Simulation summary

Q: What does vdW-DF-C09 give for tetragonal Al5P3Sb2 (I-4m2)?
A: The unit cell volume is 484.0 Å³, the number of formula units Z is 2 and the volume per atom is 24.20 Å³.

Q: What does HSE06 give for Sr2Pb4Te3Se3 (C2/m)?
A: The unit cell volume is 787.2 Å³ and the number of formula units Z is 2.

Task: estimate the PBEsol result for tetragonal Sr2TiRuO6 (I4/m).
Answer: unit cell volume (Z = 2) 235.8 Å³

Q: What does r²SCAN give for Ti3Tc2C4 (R-3m)?
A: The unit cell volume (hexagonal axes) is 287.8 Å³ and the number of atoms in the cell is 27.

Q: What does r²SCAN give for tetragonal Sc2TiZnN (P4/mmm)?
A: The unit cell volume is 78.50 Å³, the number of atoms in the cell is 5 and the volume per atom is 15.70 Å³.

Q: What does PBE+U give for Sr3Ni2WO9 (P-3m1)?
A: The unit cell volume (Z = 1) is 186.4 Å³.

Task: estimate the PBE result for orthorhombic HfWSiGe (Pmmm).
Answer: unit cell volume 66.35 Å³ and number of formula units Z 1

Q: What does PET-MAD-S 1.6 (machine-learned potential) give for Ga2AlBSb4 (P-42m)?
A: The unit cell volume (Z = 1) is 207.8 Å³ and the volume per atom is 25.98 Å³.